Calculated properties

tetragonal Au₂AgY₂ [I4/mmm] was studied in PBEsol, quasi-harmonic to first order, at constant pressure, with the electrons' part, if any, where its heat capacity at constant pressure at 300 K by PBEsol equals 127.0 J/(mol K).

Within PBEsol, quasi-harmonic to first order, at constant pressure, with the electrons' part, if any, hexagonal CuYTl₂Te₃ [P6₃/mmc] is found to have a heat capacity at constant pressure at 300 K by PBEsol of 175.0 J/(mol K).

Within PBEsol, quasi-harmonic to first order, at constant pressure, Al4CO4 [Cc] is found to have a heat capacity at constant pressure at 300 K by PBEsol of 146.7 J/(mol K).

cubic TlDy [Pm3̄m] was studied in PBEsol, quasi-harmonic to first order, at constant pressure, with the electrons' part, if any, where its heat capacity at constant pressure at 300 K by PBEsol equals 51.8 J/(mol K).

Within PBEsol, quasi-harmonic to first order, at constant pressure, with the electrons' part, if any, tetragonal Pd₂TmSi₂ [I4/mmm] is found to have a heat capacity at constant pressure at 300 K by PBEsol of 118.0 J/(mol K).

Within PBEsol, quasi-harmonic to first order, at constant pressure, with the electrons' part, if any, NaCl-type thorium monocarbide (ThC) is found to have a heat capacity at constant pressure at 300 K by PBEsol of 46.4 J/(mol K). When it is measured, the heat capacity is 45.1 J/(mol K) (NaCl type).

Within PBEsol, quasi-harmonic to first order, at constant pressure, with the electrons' part, if any, monoclinic LuRbF₄ [P2₁/m] is found to have a heat capacity at constant pressure at 300 K by PBEsol of 138.0 J/(mol K).

YbAg4 [Pnma] was studied in PBEsol, quasi-harmonic to first order, at constant pressure, with the electrons' part, if any, where its heat capacity at constant pressure at 300 K by PBEsol equals 130.5 J/(mol K).

orthorhombic Pt₃Rb₂Se₄ [Fmmm] was studied in PBEsol, quasi-harmonic to first order, at constant pressure, with the electrons' part, if any, where its heat capacity at constant pressure at 300 K by PBEsol equals 220.5 J/(mol K).

Tl3TaSe4 [I-43m] was studied in PBEsol, quasi-harmonic to first order, at constant pressure, with the electrons' part, if any, where its heat capacity at constant pressure at 300 K by PBEsol equals 200.8 J/(mol K).

Within PBEsol, quasi-harmonic to first order, at constant pressure, with the electrons' part, if any, tetragonal RuTcTiSb [P4/nmm] is found to have a heat capacity at constant pressure at 300 K by PBEsol of 94.0 J/(mol K).

orthorhombic PbTlHgY [Pmmm] was studied in PBEsol, quasi-harmonic to first order, at constant pressure, with the electrons' part, if any, where its heat capacity at constant pressure at 300 K by PBEsol equals 104.0 J/(mol K).

orthorhombic NiSi₂P₃ [Cmc2₁] was studied in PBEsol, quasi-harmonic to first order, at constant pressure, with the electrons' part, if any, where its heat capacity at constant pressure at 300 K by PBEsol equals 124.8 J/(mol K).

Within PBEsol, quasi-harmonic to first order, at constant pressure, with the electrons' part, if any, rhombohedral SrLi₄P₂ [R3̄m] is found to have a heat capacity at constant pressure at 300 K by PBEsol of 153.3 J/(mol K).

Ta4W3 [I4/mmm] was studied in PBEsol, quasi-harmonic to first order, at constant pressure, with the electrons' part, if any, where its heat capacity at constant pressure at 300 K by PBEsol equals 172.9 J/(mol K).

Within PBEsol, quasi-harmonic to first order, at constant pressure, with the electrons' part, if any, YRuSi3 [I4mm] is found to have a heat capacity at constant pressure at 300 K by PBEsol of 113.5 J/(mol K).

half-Heusler FeTaSb was studied in PBEsol, quasi-harmonic to first order, at constant pressure, where its heat capacity at constant pressure at 300 K by PBEsol equals 69.6 J/(mol K).

Within PBEsol, quasi-harmonic to first order, at constant pressure, with the electrons' part, if any, rhombohedral Cu₃K₃P₂ [R3̄m] is found to have a heat capacity at constant pressure at 300 K by PBEsol of 195.2 J/(mol K).

Within PBEsol, quasi-harmonic to first order, at constant pressure, cubic MgYb₃ [Pm3̄m] is found to have a heat capacity at constant pressure at 300 K by PBEsol of 104.8 J/(mol K).

hexagonal OsHf₆Sb₂ [P6̄2m] was studied in PBEsol, quasi-harmonic to first order, at constant pressure, where its heat capacity at constant pressure at 300 K by PBEsol equals 225.9 J/(mol K).

Within PBEsol, quasi-harmonic to first order, at constant pressure, with the electrons' part, if any, Mn4BeB4 [Immm] is found to have a heat capacity at constant pressure at 300 K by PBEsol of 157.5 J/(mol K).

Within PBEsol, quasi-harmonic to first order, at constant pressure, with the electrons' part, if any, tetragonal KOH·2H₂O [P4mm] is found to have a heat capacity at constant pressure at 300 K by PBEsol of 119.7 J/(mol K).

orthorhombic CuSi₂P₃ [Imm2] was studied in PBEsol, quasi-harmonic to first order, at constant pressure, where its heat capacity at constant pressure at 300 K by PBEsol equals 124.8 J/(mol K).

rhombohedral WTiLi₂O₆ [R3] was studied in PBEsol, quasi-harmonic to first order, at constant pressure, where its heat capacity at constant pressure at 300 K by PBEsol equals 192 J/(mol K).